At the r2SCAN level, NaScSi2O6 pyroxene shows a magnetization M of 0.00 μB per atom.

According to r2SCAN, F6 K1 Tl1 Zn2 (space group Fm-3m) has a magnetization M of 0.00 μB per atom.

At the HSE06 level, MgCuAs (space group Pnma) shows a magnetization M of 0.00 μB per atom.

At the r2SCAN+rVV10 level, Li1 Sn3 (space group I4/mmm) shows a magnetization M of 0.00 μB per atom.

At the r2SCAN level, Co1 P1 Ta1 (space group Pnma) shows a magnetization M of 0.24 μB per atom.

At the r2SCAN level, SrNiGe (space group Pnma) shows a magnetization M of 0.00 μB per atom.

At the r2SCAN level, D024 TiNi3 shows a magnetization M of 0.00 μB per atom.

At the r2SCAN+rVV10 level, ordered NiHfSe0.5S1.5 (space group P3m1) shows a magnetization M of 0.00 μB per atom.

At the PBEsol level, Os1 S1 Si1 (space group Pmn2_1) shows a magnetization M of 0.00 μB per atom.

At the r2SCAN level, Ge3 Ti1 (space group Cmcm) shows a magnetization M of 0.00 μB per atom.

At the r2SCAN+rVV10 level, Bi2 Pb2 Sr1 (space group R-3m) shows a magnetization M of 0.00 μB per atom.

At the r2SCAN level, Cr1 Si1 V2 (space group Ama2) shows a magnetization M of 0.00 μB per atom.

According to r2SCAN, Be1 Ni3 Sc1 (space group Pm-3m) has a magnetization M of 0.00 μB per atom.

At the r2SCAN+D4 level, CuC4N3 (space group P-1) shows a magnetization M of 0.00 μB per atom.

According to r2SCAN, Au1 Na1 S2 (space group P-42_1m) has a magnetization M of 0.00 μB per atom.

At the r2SCAN+U level, Be1 Cr2 O7 (space group I4_1) shows a magnetization M of 0.00 μB per atom.